First-principles data

## Nb<sub>2</sub>Ti<sub>4</sub>Mo<sub>3</sub> (P-3m1, No. 164)
AM05 results
mean density of states in a window of roughly ±0.2 eV centred on E<sub>F</sub>: 1.475 states/eV per atom